DFT results

## tetragonal LaBaO2Cl in P4mm
hybrid DFT (HSE06) results
calculated Eg (direct): 4.87 eV
calculated band gap including spin-orbit coupling: 4.59 eV

## tetragonal BeNa3H5 in I4/mcm
hybrid DFT (HSE06) results
calculated Eg (direct): 5.62 eV

## SrTa2Si4O14 in Pc
hybrid DFT (HSE06) results
calculated Eg (direct): 5.79 eV

## monoclinic AuAgP3 in C2/m
hybrid DFT (HSE06) results
calculated Eg (direct): 1.44 eV
calculated band gap including spin-orbit coupling: 0.55 eV
calculated lowest direct energy gap with spin–orbit effects: 1.37 eV

## tetragonal VBO4 in I-4
hybrid DFT (HSE06) results
calculated Eg (direct): 4.54 eV

## cubic NiZnK2F6 in Fm-3m
r2SCAN+U results
calculated Eg (direct): 4.73 eV

## tetragonal Cu2BaO4 in I4_1/a
r2SCAN+U results
calculated Eg (direct): 1.11 eV

## monoclinic ScAgBaS3 in P2_1/m
hybrid DFT (HSE06) results
calculated Eg (direct): 1.79 eV
calculated band gap including spin-orbit coupling: 1.65 eV